{"formula": "GaCa2SbSe5", "sg": "Cmc21, orthorhombic", "xc": "r2SCAN+rVV10", "field gradient Vzz (Ga) [×10²¹ V/m²]": -3.18, "field gradient's asymmetry (Ga)": 0.46, "quadrupole coupling size (Ga) [MHz]": 13.2, "highest NQR line (Ga) [MHz]": 6.80, "field gradient Vzz (Sb) [×10²¹ V/m²]": -7.36, "field gradient's asymmetry (Sb)": 0.27}
{"formula": "Y2Ir3ZnGe4", "sg": "P-4m2", "xc": "r2SCAN meta-GGA", "field gradient Vzz (Y) [×10²¹ V/m²]": 3.99, "field gradient's asymmetry (Y)": 0.40, "field gradient Vzz (Zn) [×10²¹ V/m²]": 1.31, "field gradient's asymmetry (Zn)": 0.00, "quadrupole coupling size (Zn) [MHz]": 3.87, "highest NQR line (Zn) [MHz]": 1.16}
{"formula": "NiSbAsO6", "sg": "P-31c, trigonal", "xc": "r2SCAN+U", "field gradient Vzz (Ni) [×10²¹ V/m²]": -0.46, "field gradient's asymmetry (Ni)": 0.00, "quadrupole coupling size (Ni) [MHz]": 1.79, "highest NQR line (Ni) [MHz]": 0.897, "field gradient Vzz (Sb) [×10²¹ V/m²]": 7.26, "field gradient's asymmetry (Sb)": 0.00}
{"formula": "SrMgZn2Ga2", "sg": "P-3m1", "xc": "r2SCAN meta-GGA", "field gradient Vzz (Ga) [×10²¹ V/m²]": 7.95, "field gradient's asymmetry (Ga)": 0.00, "quadrupole coupling size (Ga) [MHz]": 32.9, "highest NQR line (Ga) [MHz]": 16.4}
{"formula": "Cr3B7O13F", "sg": "F-43c, cubic", "xc": "r2SCAN+U", "field gradient Vzz (Cr) [×10²¹ V/m²]": -1.78, "field gradient's asymmetry (Cr)": 0.00, "quadrupole coupling size (Cr) [MHz]": 6.47, "highest NQR line (Cr) [MHz]": 3.23, "field gradient Vzz (F) [×10²¹ V/m²]": 0.115, "field gradient's asymmetry (F)": 0.00}
{"formula": "Pu2UTl2Se6", "sg": "C2/m, monoclinic", "xc": "r2SCAN+rVV10", "field gradient Vzz (Tl) [×10²¹ V/m²]": -5.09, "field gradient's asymmetry (Tl)": 0.09}
{"formula": "BaSrAuGe3", "sg": "Fmmm", "xc": "r2SCAN meta-GGA", "field gradient Vzz (Ba) [×10²¹ V/m²]": -2.55, "field gradient's asymmetry (Ba)": 0.88, "quadrupole coupling size (Ba) [MHz]": 14.5, "highest NQR line (Ba) [MHz]": 8.15, "field gradient Vzz (Sr) [×10²¹ V/m²]": 0.42}
{"formula": "Ga2Cu2MgSc", "sg": "P-3m1, trigonal", "xc": "r2SCAN meta-GGA", "field gradient Vzz (Sc) [×10²¹ V/m²]": -0.23, "field gradient's asymmetry (Sc)": 0.00, "quadrupole coupling size (Sc) [MHz]": 1.22, "highest NQR line (Sc) [MHz]": 0.262, "field gradient Vzz (Mg) [×10²¹ V/m²]": -0.95, "field gradient's asymmetry (Mg)": 0.00}
{"formula": "RhFe5", "sg": "Cmmm, orthorhombic", "xc": "r2SCAN meta-GGA", "field gradient Vzz (Rh) [×10²¹ V/m²]": 1.51, "field gradient's asymmetry (Rh)": 0.71}
{"formula": "InHg2Li2", "sg": "P4/mbm, tetragonal", "xc": "r2SCAN meta-GGA", "field gradient Vzz (Li) [×10²¹ V/m²]": 0.05, "field gradient's asymmetry (Li)": 0.29, "quadrupole coupling size (Li) [MHz]": 0.051, "highest NQR line (Li) [MHz]": 0.026, "field gradient Vzz (In) [×10²¹ V/m²]": 4.95, "field gradient's asymmetry (In)": 0.00}
{"formula": "Hf2ZrNi2AuZn3", "sg": "Amm2", "xc": "r2SCAN meta-GGA", "field gradient Vzz (Zr) [×10²¹ V/m²]": 2.89, "field gradient's asymmetry (Zr)": 0.24}
{"formula": "Os3ScB4", "sg": "Cmcm, orthorhombic", "xc": "r2SCAN meta-GGA", "field gradient Vzz (Sc) [×10²¹ V/m²]": 2.88, "field gradient's asymmetry (Sc)": 0.34, "quadrupole coupling size (Sc) [MHz]": 15.3, "highest NQR line (Sc) [MHz]": 3.24}